First-principles data

| compound | space group | case | observed | method | remark | result |
|---|---|---|---|---|---|---|
| LiIrSn₄ | I4/mcm, #140 | - | - | r2SCAN | - | mass per unit volume 8.96 g/cm^3; energy relative to competing phases -23 meV/atom; atomisation energy per atom 3.91 eV/atom; N(EF) 0.20 per eV per atom |
| LuPdAu | I4mm, #107 | - | - | r2SCAN | - | mass per unit volume 13.94 g/cm^3; energy relative to competing phases 40 meV/atom; atomisation energy per atom 4.85 eV/atom; N(EF) 0.47 per eV per atom |
| TlSbS₂ (thallium antimony sulfide) | P-1, #2 | - | TlSbS2 (weissbergite, P-1): density 6.1 g/cm³ (X-ray) | r2SCAN+rVV10 | - | mass per unit volume 6.05 g/cm^3; energy relative to competing phases 17 meV/atom; atomisation energy per atom 3.23 eV/atom |
| bcc rubidium | - | -0.8% biaxial strain parallel to (001) | unstrained Rb (Im-3m): density 1.53 g/cm³ (at STP) | PBEsol | doubtful: the k-mesh, or the interpolation on it, may be too coarse | mass per unit volume 1.634 g/cm^3; average nearest-neighbor distance 4.833 Å; shortest Rb–neighbor distance in the first coordination shell 4.833 Å; longest Rb bond length in the first coordination shell 4.833 Å; lattice strain Δd/d0 of the (001) planes 2.017 % |
| Cr₂MnFe₂B₂ | Amm2, #38 | - | - | r2SCAN | - | mass per unit volume 6.94 g/cm^3; energy relative to competing phases 57 meV/atom; atomisation energy per atom 4.76 eV/atom; N(EF) 0.49 per eV per atom |
| TaGe | P6₃/mmc, #194 | - | - | r2SCAN | - | mass per unit volume 9.673 g/cm^3; average nearest-neighbor distance 2.544 Å; unit-cell edge length a 4.445 Å; unit-cell edge length c 5.087 Å; average nearest-neighbor distance at the 4-coordinate Ta site 2.555 Å |
| BaGa₂Se₄ | Cccm, #66 | - | density 4.78 g/cm³ (SrAl2Se4 type, directly measured density) | r2SCAN+rVV10 | - | mass per unit volume 4.91 g/cm^3; energy relative to competing phases -39 meV/atom; atomisation energy per atom 4.00 eV/atom |
| Ag₂CdIn₂S₅ | P2₁, #4 | - | - | r2SCAN | - | mass per unit volume 4.80 g/cm^3; energy relative to competing phases 9 meV/atom; atomisation energy per atom 3.25 eV/atom |
| NaAlSi₂O₆ jadeite | - | - | density 3.4 g/cm³ (jadeite, specific gravity of mineral) | r2SCAN | - | mass per unit volume 3.34 g/cm^3; energy relative to competing phases -6 meV/atom; atomisation energy per atom 6.11 eV/atom |
| Ti6Cu2Ag | Fmmm | no spin | - | r2SCAN+rVV10 | - | mass per unit volume 6.13 g/cm^3; atomisation energy per atom 4.62 eV/atom; N(EF) 0.40 per eV per atom |
| BaHfF6 | P42/mcm | - | - | r2SCAN | - | mass per unit volume 5.25 g/cm^3; energy relative to competing phases 37 meV/atom; atomisation energy per atom 5.85 eV/atom |
| Nb4C3S | R-3m | - | - | r2SCAN | - | mass per unit volume 7.29 g/cm^3; atomisation energy per atom 7.19 eV/atom; N(EF) 0.309 per eV per atom |
| Lu₃YN₄ | R-3m, #166 | - | - | r2SCAN | - | mass per unit volume 10.20 g/cm^3; energy relative to competing phases 6 meV/atom; atomisation energy per atom 6.57 eV/atom |
| K2SnAs2 | Ibam | - | - | r2SCAN+rVV10 | - | mass per unit volume 3.48 g/cm^3; energy relative to competing phases 14 meV/atom; atomisation energy per atom 2.82 eV/atom |
| AgIr | P4/mmm, #123 | - | - | PBEsol | - | mass per unit volume 16.27 g/cm^3; average nearest-neighbor distance 2.672 Å; average distance from Ir to its 12 nearest neighbors 2.796 Å; average distance from Ag to its 12 nearest neighbors 2.796 Å |
| (H₂O₂)(Cl₂)₂ | P2₁/c, #14 | - | - | r2SCAN+D3 | - | mass per unit volume 1.96 g/cm^3 |
| U₃Rh₃Sb₄ | I-43d, #220 | - | - | PBE | - | mass per unit volume 11.31 g/cm^3; energy relative to competing phases -47 meV/atom; atomisation energy per atom 5.20 eV/atom; N(EF) 1.78 per eV per atom |
| RbBa3(N3)Te3 | P2/m | - | - | r2SCAN | - | mass per unit volume 4.46 g/cm^3; energy relative to competing phases 18 meV/atom; atomisation energy per atom 4.13 eV/atom |
| TbScTa₂O₈ | C2, #5 | - | - | PBEsol | - | mass per unit volume 8.32 g/cm^3 |
| Zr₃Ga₅ | Cmcm, #63 | - | - | r2SCAN | - | mass per unit volume 7.28 g/cm^3; energy relative to competing phases -4 meV/atom; atomisation energy per atom 4.58 eV/atom; N(EF) 0.34 per eV per atom |
| CrVO4 | I41md | - | - | r2SCAN | - | mass per unit volume 4.76 g/cm^3; energy relative to competing phases 47 meV/atom; atomisation energy per atom 5.71 eV/atom |
| Se₃Br₂ | C2/m, #12 | - | - | r2SCAN+D4 | - | mass per unit volume 3.67 g/cm^3; energy relative to competing phases 106 meV/atom |
| Li2MoO4 | Pnma | - | Li2MoO4 (R-3): density 3.03 g/cm³ (single crystal) | r2SCAN | - | mass per unit volume 3.11 g/cm^3; energy relative to competing phases 36 meV/atom; atomisation energy per atom 5.17 eV/atom |
| vacancy-ordered double perovskite cesium zirconium bromide | - | - | - | r2SCAN+rVV10 | - | mass per unit volume 4.43 g/cm^3; energy relative to competing phases -99 meV/atom; atomisation energy per atom 3.75 eV/atom |